| Crystal | Symmetry | System | Functional | Result |
|---|---|---|---|---|
| Os$_2$B$_3$ | No. 194 | - | r²SCAN | CIE 1976 lightness 68; CIELAB a* -1; b* value -6; C* 6 |
| ordered Hf$_{0.5}$Zr$_{0.5}$O$_2$ | No. 7 | complex of a vacancy on the Zr sublattice and H at an interstitial site, an ordered alloy | r²SCAN | (-1/-3) level relative to the valence band maximum 0.82 eV |